Simulation summary

Hf2SiZr in Cmcm, #63; r²SCAN; energy width ΔE of the hyperbolic window: 0.00 eV; mean ε2 over 800–2500 nm (interband only, no Drude term): 29
Ag2Mg6Y in P4/mmm, #123; r²SCAN; energy width ΔE of the hyperbolic window: 0.00 eV; mean ε2 over 800–2500 nm (interband only, no Drude term): 35